Computed values

Al8N5P3 [No. 156] by PBE → unit cell volume 222.4 Å³, number of atoms in the cell 16, volume per atom 13.90 Å³